Compound	Symmetry	Functional	Result
HfAgGe	P-6m2	DFT-PBEsol	unit-cell volume 52.30 Å³; number of formula units Z 1
Ti2Ru6B	Fm-3m	DFT-PBEsol	unit-cell volume 475.6 Å³; number of atoms in the cell 36; volume per atom 13.21 Å³
LiSrBi	Pnma	DFT-r2SCAN	unit-cell volume (12 atoms) 348.4 Å³; volume per atom 29.04 Å³
AuCuPb4Sn4	C2	DFT-PBE	unit-cell volume (Z = 2) 545.4 Å³
MgNb3S6	P6322	DFT-r2SCAN	unit-cell volume (20 atoms) 378.4 Å³
Ge2H2Cl4	P21/c	r²SCAN+D3(BJ)	unit-cell volume 375.7 Å³; number of atoms in the cell 16
TiRh2Al5	Cm	PET-MAD-S 1.6 (machine-learned potential)	unit-cell volume 239.4 Å³; number of formula units Z 2
PbZrO3	P4mm	PET-MAD-S 1.6 (machine-learned potential)	unit-cell volume (Z = 1) 72.98 Å³; volume per atom 14.60 Å³
ZnIn6SnN8	P-42m	DFT-r2SCAN	unit-cell volume (Z = 1) 241.9 Å³
BaAuGa3	I4mm	DFT-HSE06	unit-cell volume (Z = 2) 228.1 Å³
Sc4TiAs5	I4/m	DFT-r2SCAN	unit-cell volume (20 atoms) 395.0 Å³
SrPbTi2O6	Pmm2	PBE+U	unit-cell volume 125.9 Å³; number of formula units Z 1